First-principles data

formula; symmetry; theory; result
CrRuIr4; C2/m; r²SCAN; "distance to the convex hull 79 meV/atom; cohesive energy 6.48 eV/atom; Fermi-level density of states 0.90 per eV per atom; Sommerfeld parameter γ from the bare DOS at EF 12.78 mJ/(mol K²); ρ_calc 18.41 g/cm3; formation energy per atom including spin-orbit coupling -0.115 eV/atom"
MnCoZnGa; I-42m; r²SCAN; "distance to the convex hull 77 meV/atom; cohesive energy 3.19 eV/atom; Fermi-level density of states 0.35 per eV per atom; Sommerfeld parameter γ from the bare DOS at EF 3.32 mJ/(mol K²); ρ_calc 8.05 g/cm3"
Th3PN6; Cmc21; r²SCAN; "distance to the convex hull 119 meV/atom; cohesive energy 6.49 eV/atom; Fermi-level density of states 0.58 per eV per atom; Sommerfeld parameter γ from the bare DOS at EF 13.7 mJ/(mol K²); ρ_calc 8.90 g/cm3; formation energy per atom including spin-orbit coupling -1.506 eV/atom"
CaNi3PtB; P6/mmm; r²SCAN; "distance to the convex hull 47 meV/atom; cohesive energy 5.11 eV/atom; Fermi-level density of states 0.38 per eV per atom; Sommerfeld parameter γ from the bare DOS at EF 5.40 mJ/(mol K²); ρ_calc 8.92 g/cm3; formation energy per atom including spin-orbit coupling -0.451 eV/atom"
Ca3Ag5; P-62m; r²SCAN; "distance to the convex hull 27 meV/atom; cohesive energy 2.83 eV/atom; Fermi-level density of states 0.34 per eV per atom; Sommerfeld parameter γ from the bare DOS at EF 6.48 mJ/(mol K²); ρ_calc 5.73 g/cm3"
TaPd2Au2; C2/m; r²SCAN; "distance to the convex hull 0.0 meV/atom; cohesive energy 4.93 eV/atom; Fermi-level density of states 0.31 per eV per atom; Sommerfeld parameter γ from the bare DOS at EF 3.60 mJ/(mol K²); ρ_calc 16.27 g/cm3; formation energy per atom including spin-orbit coupling -0.350 eV/atom"
Rh2GaAs; P21/c; r²SCAN; "distance to the convex hull 61 meV/atom; cohesive energy 4.72 eV/atom; Fermi-level density of states 0.41 per eV per atom; Sommerfeld parameter γ from the bare DOS at EF 3.88 mJ/(mol K²); ρ_calc 9.49 g/cm3"
Y5In; P4/mmm; r²SCAN; "distance to the convex hull 55 meV/atom; cohesive energy 4.03 eV/atom; Fermi-level density of states 0.77 per eV per atom; Sommerfeld parameter γ from the bare DOS at EF 10.86 mJ/(mol K²); ρ_calc 4.98 g/cm3"
Mg2Au4InSn; R-3m; r²SCAN; "distance to the convex hull 86 meV/atom; cohesive energy 3.19 eV/atom; Fermi-level density of states 0.27 per eV per atom; Sommerfeld parameter γ from the bare DOS at EF 5.04 mJ/(mol K²); ρ_calc 11.67 g/cm3; formation energy per atom including spin-orbit coupling -0.341 eV/atom"
Ce2Sc2Si2C; I4/mmm; r²SCAN; "distance to the convex hull 0.0 meV/atom; cohesive energy 5.52 eV/atom; Fermi-level density of states 0.36 per eV per atom; Sommerfeld parameter γ from the bare DOS at EF 5.95 mJ/(mol K²); ρ_calc 4.69 g/cm3"
TlBaFe2Cl8; C2/m; r2SCAN+U+rVV10; "distance to the convex hull 110 meV/atom; Fermi-level density of states 0.71 per eV per atom; Sommerfeld parameter γ from the bare DOS at EF 20.2 mJ/(mol K²); ρ_calc 3.46 g/cm3; formation energy per atom including spin-orbit coupling -1.476 eV/atom"
Rb2Mg3ScF12; R-3m; r²SCAN; "distance to the convex hull 59 meV/atom; cohesive energy 4.68 eV/atom; Fermi-level density of states 0.47 per eV per atom; Sommerfeld parameter γ from the bare DOS at EF 20.0 mJ/(mol K²); ρ_calc 3.07 g/cm3"